Calculations on IrRh2 (space group #71) with DFT-PBEsol yield a unit cell volume (Z = 2) of 82.02 Å³ and a volume per atom of 13.67 Å³.